First-principles data

formula & space group & functional & cell volume V (hexagonal axes) [Å³] & number of atoms in the cell \\
\hline
Sn2MoSiO6 & R3 & rVV10 & 455.7 & 30 \\